Within PBEsol on HSE06 bands, conduction-band electrons in chalcopyrite copper aluminium diselenide is found to have a DOS effective mass including valley degeneracy at 300 K of 0.16 mₑ, an effective DOS at 300 K of 0.16 ×10¹⁹ per cm³, a modelled thermopower at 300 K for a carrier density of 1 × 10¹⁸ cm⁻³ of -220 uV/K, a modeled maximum power factor at 300 K of 9.6 μW/(cm K²), an electronic part of the relative permittivity (ε_el) of 6.50 and a low-frequency dielectric constant ε(0) of 8.4.